DFT results

DFT (r2SCAN) predicts that trigonal YCuZnP2 in P3m1, no. 156 (at T = 600 K) has an a-axis lattice thermal conductivity of a single 100 nm grain of 2.4 W/m-K, an intragrain lattice thermal conductivity along b for a grain size of 100 nm of 2.4 W/m-K and a lattice contribution to the thermal conductivity along c within one grain of size 100 nm of 1.1 W/m-K.